Simulation summary

VTi2CN2 (I4/mmm) | r2SCAN | density of states within about 0.2 eV of the Fermi level 0.399 states/eV per atom | shear modulus (Hill average) 205.2 GPa | Young's modulus (Hill average) 500.2 GPa | elastic constant C11 605.6 GPa | elastic constant C12 205.6 GPa | elastic constant C13 129.5 GPa
hcp Cd (P63/mmc) | PBE (remark: doubtful) | density of states within about 0.2 eV of the Fermi level 0.266 states/eV per atom
Al2Ta3HfC2 (P3m1) | LDA | density of states within about 0.2 eV of the Fermi level 0.322 states/eV per atom
tetragonal CsO2 | r2SCAN | density of states within about 0.2 eV of the Fermi level 2.176 states/eV per atom | mean Fermi velocity 0.903 10⁵ m/s | Drude plasma energy (mean over directions) 1.769 eV | Drude plasma energy (in the basal plane) 1.353 eV | Drude plasma energy (along c) 2.393 eV | resistivity times mean free path, ρλ (mean over directions) 14.50 10⁻¹⁶ Ω m²